First-principles data

compound; space group; system; functional; remark; result
K2MnFeF6; Immm, #71; start: r²SCAN; spin-polarised G₀W₀@r²SCAN (with PBE+U's spin-orbit coupling added); -; "QP gap Eg (G0W0/r2SCAN, with spin-orbit interaction) 4.33 eV; conduction band edge spin splitting (r2SCAN+G0W0 with SOC) 0.07 eV; energy of the lowest unoccupied d level above the conduction band minimum (G0W0 on r2SCAN, with SOC) 0.82 eV"
HfN on nitride planes Al·Al·Ga·Al·Ga·Al·Ga·Al·Ga·Al on GaN at −2% strain, In in channel plane 4; -; -; GGA-PBEsol; planes in order from the GaN; "⟨ΦB⟩ 0.987 eV; minimum rumpling of a nitride plane 0.59 Å; depth of the two-dimensional electron gas 7.87 Å"
Cs2SeI6; Fm-3m; -; r²SCAN+rVV10 with independent particles and r²SCAN+rVV10's gap; -; "electronic contribution to the relative permittivity at the independent-particle level 8.36; polarization anisotropy of the absorption onset 0.00 eV"
KCl; -; -; GGA-PBE; -; harmonic average of the effective mass of holes over crystal directions 1.784 m0
LiBiO2; Pccm, #49; -; r²SCAN; -; formation energy -1.60 eV per atom
InAl2AsSb2; I-4m2, #119; -; GGA-PBEsol; -; "harmonic average of the effective mass of holes over crystal directions 0.092 m0; G_VRH 27.43 GPa; E_Hill 70.49 GPa; stiffness matrix element C11 98.08 GPa; stiffness matrix element C12 25.52 GPa"
defect pyrochlore PbRuO3; -; no spin; r²SCAN+rVV10; -; "crystal density 8.95 g/cm3; cohesive energy per atom 4.85 eV per atom; DOS at EF 0.764 per eV per atom"
VNb2CN2; I4/mmm, #139; on the lattice of ZrNb2CN2; WC; -; average DOS within approximately ±0.2 eV of the Fermi level 0.599 states/eV per atom